DFT results

| formula | space group | method | remark | total magnetic moment per atom [Bohr magnetons per atom] | experiment |
|---|---|---|---|---|---|
| NpO3 | C2/c, #15 | r2SCAN | - | 0.00 | - |
| Rb2LiTaO4 | P2/c, #13 | r²SCAN+rVV10 | - | 0.00 | - |
| O3-NaScO2 | - | PBEsol | - | 0.00 | - |
| HfO | Pm-3m, #221 | r2SCAN | - | 0.00 | - |
| CeMn2O6 | P-31m | r²SCAN+U | the magnetic order is undecided | 0.00 | - |
| Rb5Au3S4 | C2, #5 | r²SCAN+rVV10 | - | 0.00 | - |
| Hg2GeSe2S2 | C2, #5 | r2SCAN | - | 0.00 | - |
| TbCu3S3 | R-3, #148 | HSE06 | 4f moments left out | 0.00 | - |
| RbAgS2 | P4/mbm, #127 | r²SCAN+rVV10 | - | 0.00 | - |
| RbCuHfS3 | Cmcm | r²SCAN+rVV10 | - | 0.00 | - |
| ZrZn2 | P63/mmc, #194 | r2SCAN | - | 0.00 | ZrZn2 (cubic Laves C15, Fd-3m): saturation moment per atom = 0.0567 μB (extrapolated to zero temperature and zero field) |
| Pd8Pt11Zn5 | P4/mmm, #123 | r2SCAN | - | 0.00 | - |
| TiTaO4 | Cmmm, #65 | r²SCAN+rVV10 | - | 0.14 | - |
| Na2LiAs | P63/mmc, #194 | r2SCAN | - | 0.00 | - |
| MoAs2Te2 | P3m1 | r2SCAN | - | 0.00 | - |
| BaRh2Si2 | I4/mmm, #139 | r2SCAN | - | 0.00 | - |
| MgHgIn | P4mm, #99 | PBEsol | - | 0.00 | - |
| LuBi2O4Cl | P4/mmm, #123 | PBE | - | 0.00 | - |
| FeCrF6 | P21/c, #14 | r²SCAN+U | - | 0.00 | - |
| β-GaO(OH) | Pmn21 | r²SCAN+D4 | - | 0.00 | - |
| TlMoF6 | C2/m, #12 | r2SCAN | the magnetic order is undecided | 0.12 | - |
| Li2CdSnS4 | I-42m | r2SCAN | - | 0.00 | - |
| LaSmThAl6 | R3m, #160 | r2SCAN | 4f moments left out | 0.00 | - |
| stannite Cu2CdSnS4 | I-42m, #121 | r²SCAN+rVV10 | - | 0.00 | - |